DFT results

r²SCAN+U run on cubic Ba2CeNiO6 [Fm-3m, #225] finished: net magnetization = 0.0 Bohr magnetons per atom
r²SCAN run on trigonal BeGeOs [P3212, #153] finished: net magnetization = 0.0 Bohr magnetons per atom
r²SCAN run on monoclinic BaO6TaV [Pc, #7] finished: net magnetization = 0.0 Bohr magnetons per atom
r²SCAN run on TlBaLaI6 [P312] finished: net magnetization = 0.0 Bohr magnetons per atom
r²SCAN run on tetragonal BaFNaS [P4/nmm, #129] finished: net magnetization = 0.0 Bohr magnetons per atom
r²SCAN+rVV10 run on BaIBr2 [P-1] finished: net magnetization = 0.0 Bohr magnetons per atom
r²SCAN+U run on monoclinic Al3CrO6 [Cm, #8] finished: net magnetization = 0.0 Bohr magnetons per atom
PBE run on monoclinic CsGaSe2 [C2/c, #15] finished: net magnetization = 0.0 Bohr magnetons per atom